Values from experiment

compound	Sommerfeld coefficient (measured) [mJ/(mol K²)]
PrAg2In (heavy-fermion low-temperature C/T)	6500
UPt3 (normal state, sample with Tc 0.54 K)	424
Tm (P63/mmc, hcp)	20
YbAlB4 (α)	130.2
Np	14
Ta	6.69
CeInCu2	1200
Ag	0.657
CoS2	25.8
Rb	2.41
HfNbTaTiZr (bcc)	39.6
Mg(B0.8C0.2)2 (polycrystal, nominal composition)	1.431
PrBa2Cu3O6 (tetragonal, linear term fitted below Pr magnetic ordering, 1.4 to 4 K)	46
CeAl2 (antiferromagnetically ordered state)	135
NbN0.63C0.27 (Fm-3m, B1)	4.6
HfNbTaTiZr (Im-3m, bcc)	39.6
C (graphite)	0.0138
Ru	2.95
Nb2InC (polycrystal)	12.6
K0.9Mo6O17 (purple bronze)	1.599
UNiAl	164.1
YRh4B4 (P42/nmc, CeCo4B4 type)	21.96
ThNi4.5Al0.5 (polycrystal, Haucke compound)	22.14
LaNiCu4 (polycrystal)	10.08